With r2SCAN meta-GGA, we obtain for Sr2Ge2S5 [P21/c] a bulk/shear modulus ratio of 1.73, a longitudinal sound velocity of 4.22 km/s, a transverse speed of sound of 2.41 km/s, a Debye velocity of 2.68 km/s, a Debye temperature of 276 K and a minimum lattice thermal conductivity of 0.60 W/m·K. With r2SCAN+rVV10, we obtain for NaCaB5O6(OH)6·5H2O [P-1] a bulk/shear modulus ratio of 2.24, a longitudinal sound velocity of 5.85 km/s, a transverse speed of sound of 3.10 km/s, a Debye velocity of 3.46 km/s, a Debye temperature of 511 K and a minimum lattice thermal conductivity of 1.6 W/m·K. Calculations on FeCrN₂ [I-42d, no. 122] with r2SCAN meta-GGA (remark: metallic, and in good metals electrons carry most of the heat) yield a bulk/shear modulus ratio of 3.15, a longitudinal sound velocity of 7.25 km/s, a transverse speed of sound of 3.43 km/s, a Debye velocity of 3.86 km/s, a Debye temperature of 519 K and a minimum lattice thermal conductivity of 1.6 W/m·K. With r2SCAN meta-GGA, we obtain for Ca2Ni2Zn [Immm] (remark: metallic, and in good metals electrons carry most of the heat) a bulk/shear modulus ratio of 2.14, a longitudinal sound velocity of 4.77 km/s, a transverse speed of sound of 2.56 km/s, a Debye velocity of 2.86 km/s, a Debye temperature of 320 K and a minimum lattice thermal conductivity of 0.78 W/m·K. Calculations on Sc₂Zr₃C₄ [C2/m, no. 12] with r2SCAN meta-GGA (remark: metallic, and in good metals electrons carry most of the heat) yield a bulk/shear modulus ratio of 1.33, a longitudinal sound velocity of 7.78 km/s, a transverse speed of sound of 4.77 km/s, a Debye velocity of 5.26 km/s, a Debye temperature of 641 K and a minimum lattice thermal conductivity of 1.6 W/m·K. Calculations on Au3Sn4 [C2/m] with r2SCAN meta-GGA (remark: metallic, and in good metals electrons carry most of the heat) yield a bulk/shear modulus ratio of 4.74, a longitudinal sound velocity of 3.12 km/s, a transverse speed of sound of 1.26 km/s, a Debye velocity of 1.43 km/s, a Debye temperature of 148 K and a minimum lattice thermal conductivity of 0.38 W/m·K. Calculations on ordered Ti₂In₀.₅Al₀.₅N [P-6m2, no. 187] with r2SCAN meta-GGA (remark: metallic, and in good metals electrons carry most of the heat) yield a bulk/shear modulus ratio of 1.42, a longitudinal sound velocity of 7.54 km/s, a transverse speed of sound of 4.55 km/s, a Debye velocity of 5.03 km/s, a Debye temperature of 626 K and a minimum lattice thermal conductivity of 1.6 W/m·K. Calculations on Mg2Ga3Al2 [P-1] with r2SCAN meta-GGA (remark: metallic, and in good metals electrons carry most of the heat) yield a bulk/shear modulus ratio of 4.60, a longitudinal sound velocity of 4.36 km/s, a transverse speed of sound of 1.79 km/s, a Debye velocity of 2.03 km/s, a Debye temperature of 230 K and a minimum lattice thermal conductivity of 0.64 W/m·K.